Simulation summary

We ran DFT-HSE06 on Ca5As3F [#140] and found that its calculated band gap is 1.51 eV.
When PuLiCs2Cl6 [#225] is calculated with r²SCAN+U, the calculated band gap is 2.04 eV.
We ran r²SCAN+rVV10 on HgBS [P-3m1] and found that its plasma frequency along b is 3.92 eV, its plasma frequency along c is 0.04 eV and its highest plasma frequency of any direction is 3.92 eV.
We ran DFT-HSE06 on Fe3AgS5 [#4] and found that its calculated band gap is 1.63 eV.
We ran DFT-r2SCAN on Zn2CuCa2P3 [#194] and found that its electron Frohlich coupling is 0.561, its electron polaron binding is 21 meV, its electron polaron mass is 0.56 m_e, its hole Frohlich coupling is 0.465, its hole polaron binding is 18 meV and its hole polaron mass is 0.35 m_e.
We ran DFT-r2SCAN on Ir2TiZrAs2 [#6] and found that its electrons per atom (filled shells, Zr 4d) is 3.0, its band centre from the valence band top (filled shells, Zr 4d) is -2.50 eV, its electrons per atom (filled shells, Ti 3d) is 2.8, its band centre from the valence band top (filled shells, Ti 3d) is -1.85 eV, its electrons per atom (filled shells, Ir 5d) is 8.0 and its band centre from the valence band top (filled shells, Ir 5d) is -2.99 eV.
When Bi vacancy in BaMgBiF [P4/nmm] is calculated with r²SCAN+rVV10 with HSE06 band edges, the zero phonon line (hole capture at charge 0) is 1.14 eV, the relaxation energy (hole capture at charge 0) is 0.26 eV, the mean phonon energy (hole capture at charge 0) is 23 meV, the lower bound on the Huang Rhys factor (hole capture at charge 0) is 11.2, the classical barrier to nonradiative capture (hole capture at charge 0) is 0.75 eV and the emission peak if radiative (hole capture at charge 0) is 0.88 eV.
When the (001) surface of Ag2CdGeS4 [I-42m] (ending in half a plane of Ag over 2 S, from the bulk band edges) is calculated with DFT-HSE06, the surface ionization energy is 5.71 eV.
We ran r²SCAN with spin–orbit coupling on valence-band holes in Mo2V2O11 [#166] (remark: The undoped crystal's own electrons and holes change the coefficient by 10 μV/K or more up to 10¹⁸ per cm³ at 600 K and up to 10¹⁹ at 900 K, and the second set's often at heavier doping and lower temperature too. Those values, of which some even have their sign reversed, hang on the gap, and on giving electrons and holes the same relaxation time. r2SCAN usually makes a gap too narrow. HSE06 gives these bands a gap of 1.74 eV) and found that its highest power factor over relaxation time (300 K) is 22 ×10¹⁰ W/(m K² s), its highest power factor over relaxation time (600 K) is 31 ×10¹⁰ W/(m K² s) and its highest power factor over relaxation time (900 K) is 34 ×10¹⁰ W/(m K² s).
We ran DFT-r2SCAN on Sc2AsTe [#166] and found that its bulk modulus is 78 GPa.
We ran r²SCAN with spin–orbit coupling on Bi2Mg2Yb [#164] (remark: The undoped crystal's own electrons and holes change the coefficient by 10 μV/K or more up to 10²¹ per cm³ at 300 K, up to 10²¹ at 600 K and up to 10²¹ at 900 K, and the second set's often at heavier doping and lower temperature too. Those values, of which some even have their sign reversed, hang on the overlap, and on giving electrons and holes the same relaxation time. r2SCAN can close a real gap; The holes are so heavy that they may hop rather than move in bands, which the calculation assumes) and found that its undoped Seebeck coefficient (a, 300 K) is -67 μV/K, its undoped Seebeck coefficient (a, 600 K) is -87 μV/K, its undoped Seebeck coefficient (a, 900 K) is -94 μV/K, its undoped Seebeck coefficient (c, 300 K) is -41 μV/K, its undoped Seebeck coefficient (c, 600 K) is -79 μV/K and its undoped Seebeck coefficient (c, 900 K) is -87 μV/K.
We ran Stillinger-Weber (force field) on Hg2Cd4STe5 [#156] (+2% biaxial strain in the (0001) plane) (remark: without LO-TO splitting) and found that its highest zone-center phonon frequency is 299 cm-1.
When the point defect Va_Se in AuRbSe [#63] is calculated with r²SCAN+rVV10 with HSE06 band edges, the zero phonon line (hole capture at charge -2) is 2.36 eV, the relaxation energy (hole capture at charge -2) is 0.69 eV, the mean phonon energy (hole capture at charge -2) is 8 meV, the lower bound on the Huang Rhys factor (hole capture at charge -2) is 86.2, the classical barrier to nonradiative capture (hole capture at charge -2) is 1.01 eV and the emission peak if radiative (hole capture at charge -2) is 1.67 eV.
When Rh3Pd3Zn3InGa2 [Cmm2] (at 8 GPa) is calculated with MACE-MPA-0 (machine-learned potential), the lowest optical phonon at the zone centre (negative if imaginary) is 60.74 cm⁻¹.
We ran DFT-r2SCAN on K2FeO3 [C2/c] and found that its slowest magnon speed is 2.4 km/s.
When V2AlC MAX phase [P63/mmc] is calculated with DFT-r2SCAN, the reflectance (450 nm) is 48 %, the reflectance (550 nm) is 44 %, the reflectance (633 nm) is 41 % and the reflectance (650 nm) is 41 %.
When TiK2OS2 [#15] is calculated with DFT-r2SCAN, the distance to the next valence band is 0.44 eV.
When Pd4Th3 [#148] is calculated with DFT-r2SCAN, the formation energy is -0.82 eV/atom.
When P21/c La2SiO5(010) on C2/m Zn2V2O7(021) is calculated with r²SCAN+rVV10 with HSE06 band edges, the valence offset (film less substrate) is 0.600 eV and the conduction offset (film less substrate) is 3.39 eV.
We ran r²SCAN with spin–orbit coupling on free carriers (electrons) in Dy2O2S (dysprosium oxysulfide) [#164] and found that its Seebeck coefficient at 900 K (doping 1e+18 per cm³) is -650 μV/K, its Seebeck coefficient at 900 K (doping 1e+19 per cm³) is -452 μV/K, its Seebeck coefficient at 900 K (doping 1e+20 per cm³) is -260 μV/K and its Seebeck coefficient at 900 K (doping 1e+21 per cm³) is -108 μV/K.
We ran r²SCAN with HSE06 band edges on a K-for-Zn substitution in ZnInGaO4 [R3m] (remark: further charges may be stable) and found that its zero phonon line (electron capture at charge 0) is 1.99 eV, its relaxation energy (electron capture at charge 0) is 0.86 eV, its mean phonon energy (electron capture at charge 0) is 49 meV, its lower bound on the Huang Rhys factor (electron capture at charge 0) is 17.5, its classical barrier to nonradiative capture (electron capture at charge 0) is 0.36 eV and its emission peak if radiative (electron capture at charge 0) is 1.12 eV.
We ran r²SCAN with HSE06 band edges on the point defect Va_Zn in Zn2K3F7 [#139] (remark: further charges may be stable) and found that its unpaired electrons (charge -1) is 1 and its unpaired electrons (charge -2) is 0.00.
We ran DFT-HSE06 on N on O's site next to a vacancy of Zn in wurtzite ZnO [P63mc] (remark: N_O–v_Zn(+3) can rearrange into a lower defect; N_O–v_Zn can rearrange into a lower defect; shallow levels aren't counted) and found that its highest stable charge is 3 e.
When AgLa5Te4 [#71] is calculated with r²SCAN+rVV10, the unscreened plasma energy of free electrons is 2.25 eV, the least unscreened plasma energy over polarisations is 1.48 eV, the lowest plasmon is 10.66 eV, the sunlight absorbed by an opaque piece is 54 %, the daylight through a 10 nm film is 67 % and the width of hyperbolic range is 0.00 eV.
When Y2MgF8 [#12] (+3% uniaxial strain along [010], other dimensions held) is calculated with DFT-HSE06, the calculated smallest direct gap is 9.477 eV.
When TaCr2MnO8 [#65] is calculated with r²SCAN+U, the elastic constant (C44) is 128 GPa, the elastic constant (C55) is 109 GPa and the elastic constant (C66) is 43.9 GPa.
When the point defect Va_O in Ga4CaBaO8 [#44] (site 4d at 0 0.33 0.08, in the growth that favours it most) is calculated with r²SCAN with HSE06 band edges (remark: further charges may be stable), the formation energy with Fermi level in mid gap is 0.26 eV.
We ran DFT-r2SCAN on Al3InPt2Sc2 [#8] and found that its resistivity times mean free path along worst axis is 33.7 ×10⁻¹⁶ Ω m².
We ran r²SCAN+rVV10 on AlGa3Se4 [#186] (at 300 K) and found that its median speed (heat carriers along the worst direction) is 1.2 km/s and its median lifetime (heat carriers along the worst direction) is 79 ps.
We ran DFT-PBEsol on NiCo4Si10 [#139] and found that its lattice constant a is 3.762 Å and its lattice constant c is 26.60 Å.
When the point defect Va_Mg^0 (next to 1 Hf, 5 Mg and 8 Ni) in Ni4HfMg3 [#123] (32-atom cell, from the pure elements) is calculated with SOGGA (remark: doubtful: it includes the strain energy of another functional's geometry), the formation energy is 2.48 eV.
When YZrPd6 [P4/mmm] is calculated with DFT-r2SCAN, the formation energy is -0.88 eV/atom.